Formula, Space group, Functional, Volume of the conventional unit cell (Z = 1) [Å³]
TiCu2Ga, "P4/mmm, tetragonal", DFT-LDA, 52.13